Calculated properties

Calculations on Ce6AmO12 in R-3 with HSE06 yield a size of the largest magnetic moment inside any americium atomic sphere of 5.24 μ_B and a size of the largest magnetic moment inside any cerium atomic sphere of 0.52 μ_B.
With r2SCAN+U+rVV10, we obtain for Mo3SeBr7 in P3m1 a ΔEf of -0.8 eV per atom.
Calculations on the (100) face of In4AlP3Sb2 in I-4m2 (d_slab = 4.3 Å) with PBEsol yield a surface IP of 4.7 eV.
With r2SCAN+rVV10 with HSE06 band edges, we obtain for Sb on Te's site in hexagonal GaTe in P63/mmc (in the growth that favours it most) a formation energy at the VBM for charge state 0 of 0.75 eV and a formation energy at the VBM for charge state -1 of 0.79 eV.